DFT results

Q: What does r2SCAN+rVV10 give for MgTe (P-3m1)?
A: The net magnetic moment is 0.0 μB per atom.

Q: What does r2SCAN+U+rVV10 give for Cs₂RbVCl₆ (Fm3̄m)?
A: The net magnetic moment is 0.2 μB per atom.

Q: What does r2SCAN give for RhPt3Sn (Cmcm)?
A: The net magnetic moment is 0.1 μB per atom.

Task: estimate the r2SCAN result for Sr2PtAlO6 (P-1).
Answer: net magnetic moment 0.0 μB per atom

Q: What does r2SCAN give for Ni3P (I-4)?
A: The net magnetic moment is 0.0 μB per atom.

Task: estimate the r2SCAN+D4 result for perovskite EuMnO₃.
Answer: net magnetic moment 0.6 μB per atom

Task: estimate the r2SCAN result for Ni₃Pd₁₁Sb₂ (C2/m) (remark: the magnetic order is undecided).
Answer: net magnetic moment 0.2 μB per atom

Q: What does r2SCAN give for CrTi₂TaN₄ (P2/m)?
A: The net magnetic moment is 0.3 μB per atom.

Task: estimate the PBEsol+SOC result for MnCoAl2 (P4/mmm) (on the lattice of MnCoZn2).
Answer: net magnetic moment 0.8 μB per atom

Task: estimate the PBEsol result for Mn₁₀FeCo (Cmmm) (superlattice with 1/1 periodicity) (remark: doubtful).
Answer: net magnetic moment 0.0 μB per atom

Task: estimate the r2SCAN result for Ba2Cu3F12 (P-1).
Answer: net magnetic moment 0.0 μB per atom

Q: What does r2SCAN give for Sc₇BCl₁₂ (R3)?
A: The net magnetic moment is 0.0 μB per atom.